DFT results

compound, symmetry, system, method, remark, result
tetragonal HINa2, #129, -, r2SCAN+rVV10, -, density 3.14 g/cm³; energy above competing phases 17 meV/atom; cohesive energy 2.38 eV/atom
SrLa7Cu4Sn4O24, Pm, -, hybrid DFT (HSE06), -, computed band gap 0.50 eV
Ti3Ni2Ir, Cmmm, -, DFT (r2SCAN), -, plasma frequency 3.16 eV; rms Fermi velocity 2.87 ×10⁵ m/s; resistivity times mean free path 14.9 ×10⁻¹⁶ Ω m²; lowest plasma frequency 2.29 eV; highest plasma frequency 4.25 eV; resistivity times mean free path along best axis 8.25 ×10⁻¹⁶ Ω m²
orthorhombic FeMnPtTi, #47, -, MACE-MPA-0 (machine-learned potential), doubtful: it relaxed to a cell whose proportions differ from the given one's by over 8%, lowest optical phonon at the zone centre (negative if imaginary) 138.9 cm⁻¹
hexagonal Ca5In3, #189, -, DFT (r2SCAN), -, volume 30.2 Å³/atom
orthorhombic BaHg4K, #44, -, DFT (r2SCAN), -, permittivity at 633 nm (ε1) 0.02; permittivity at 633 nm (ε2) 14
tetragonal HNSr, #107, -, DFT-PBEsol, -, volume 14.0 Å³/atom
tetragonal CaCoSb2, #129, at a pressure of 6 GPa, DFT-PBEsol, -, net magnetic moment 0.13 μB/atom